First-principles data

r2SCAN+rVV10 predicts that trigonal V3K3O8 [P-3m1, #164] has an energy gain of noncollinear order over the lowest collinear state of 0.6 meV per magnetic atom, a frozen-geometry noncollinear (NCL) energy gain of 1.0 meV per magnetic atom, an E(lowest coplanar or collinear) − E(noncoplanar) of 0.0 meV per magnetic atom, a stabilization energy of the most stable spin configuration found, collinear or not, relative to the trial's own configuration of 0.6 meV per magnetic atom, an angle between the nearest non-collinear spins of 120 degrees and a net magnetization per magnetic atom after relaxation of the spin directions of 0.00 Bohr magnetons.